DFT results

TlTaBr5Cl3 (space group P1) by r2SCAN, of the electrons alone, at long wavelengths → optical birefringence 0.474, n 2.167